DFT results

TlVPS5 in #12 by r²SCAN => S 3p orbital occupancy per atom 4.5, S 3p-band center vs. VBM (occupied states) -3.11 eV
Sr3AlO4F in I4/mcm, La substituting for Sr (10-fold site), 1 in 12 by r²SCAN => unit-cell edge length a 6.782 Å, lattice parameter c 11.19 Å, doped-site bond distance d_avg, averaged over the 10 nearest neighbours 2.815 Å, change in average atomic volume 0.651 %
Ga2Al2N3P in #156, (0001) biaxial strain, ε = +1.6% by LAK => average volume per atom 13.4 Å³ per atom
Kr in #225 by r2SCAN+rVV10 => computed smallest direct gap 7.978 eV; vs expt.: Kr (solid, Fm-3m): band gap 11.6 eV (single crystal)